Calculated properties

## Ti5O in C2/c
DFT-r2SCAN results
nearest neighbours (Ti–O): 2.06 Å